Simulation summary

Formula & Symmetry & System & Functional & Remark & Result & measured \\
\hline
TlCu4TeSe2 & P4/mmm & (001) surface & r2SCAN meta-GGA & - & work function 3.5 eV & - \\
lanthanum sulfide chloride (LaSCl) & P2_1/c & - & r²SCAN+rVV10 & - & energy above hull 11 meV/atom; cohesive energy 5.55 eV/atom; density 4.00 g/cm³ & LaSCl (orthorhombic, α-CeSI type, Pbca): density = 4.16 g/cm³ (X-ray density, X-ray powder diffraction) \\
ZnGePAs & Cm & - & SG4 & - & volume 21 Å³ per atom & - \\
HfHg3Te2F6 & P-3m1 & - & r²SCAN+rVV10 & - & electrons per atom (filled shells, Te 5p) 4.3; band centre from the valence band top (filled shells, Te 5p) -1.44 eV; electrons per atom (filled shells, F 2p) 5.6; band centre from the valence band top (filled shells, F 2p) -2.50 eV & - \\
Cu2AgZn3 & P4/mmm & - & r2SCAN meta-GGA & - & unscreened plasma energy of free electrons 9.16 eV; least unscreened plasma energy over polarisations 8.72 eV; lowest plasmon 12.21 eV; plasmonic quality −ε1/ε2 at 633 nm 7.8; sunlight absorbed by an opaque piece 18 %; daylight through a 10 nm film 57 % & - \\
La-Cu-Bi compound La3Cu3Bi4 & I-43d & +1% uniaxial strain along [110] & PET-OMAD-S (machine-learned potential) & - & volume 25 Å³ per atom & - \\
selenium monosulfide (SeS) & P1 & - & r²SCAN+rVV10 and r²SCAN & signs depend on the cell's orientation & piezoelectric stress coefficient (e31) -0.01 C/m²; piezoelectric stress coefficient (e32) 0.00 C/m²; piezoelectric stress coefficient (e33) 0.00 C/m²; piezoelectric stress coefficient (e34) -0.05 C/m²; piezoelectric stress coefficient (e35) -0.10 C/m²; piezoelectric stress coefficient (e36) -0.01 C/m² & - \\
NiRh4Ga3 & R-3m & - & r2SCAN meta-GGA & - & magnetisation 0.17 T; spin polarisation at Fermi level -63 % & - \\
GaTaO4 & F-43m & - & MACE-MPA-0 (machine-learned potential) & - & volume 26 Å³ per atom & - \\
HoBiTe3 (holmium bismuth telluride) & R3m & - & r²SCAN+rVV10 & - & energy of formation -0.9 eV per atom & - \\
W2FeB6 & P63/mmc & - & r2SCAN meta-GGA & - & largest atomic moment 1.76 μB; magnetisation 0.00 T; size of the spin polarisation at Fermi level 0.00 %; lead of parallel spins over the best other order -33.6 meV per magnetic atom & - \\
Al2SeS & Cm & - & LMBJ & - & computed smallest direct gap 3.198 eV & - \\
Ta4Ir5Sb5 & I-4 & - & HSE06 hybrid DFT & - & computed band gap 1.6 eV & - \\
Li7SbO6 & R3 & - & r2SCAN meta-GGA & - & highest polar longitudinal frequency 784 cm-1 & - \\
Cd3Mg2S2Te3 & R3m & - & r2SCAN meta-GGA & - & volume 30 Å³ per atom & - \\
Fe14O21·2H2O & C2 & - & r²SCAN+U+rVV10 & - & density 4.70 g/cm³; energy above competing phases 53 meV/atom & - \\